Simulation summary

Al₆AgNiCu₄ (I4/mmm) | PET-OMat-S (machine-learned potential) | volume of the conventional unit cell 325.1 Å³ | number of formula units Z 2
Pb₂Ge₂Se₃Te₃ (Cm) | rVV10 | volume of the conventional unit cell 592.4 Å³ | number of formula units Z 2 | volume per atom 29.62 Å³
GaAlInAs₂Sb (P1) | r2SCAN+rVV10 | volume of the conventional unit cell (12 atoms) 315.6 Å³
Nb₆AsP₅ (Cm) | DFT-PBE | volume of the conventional unit cell 390.0 Å³ | number of atoms in the cell 24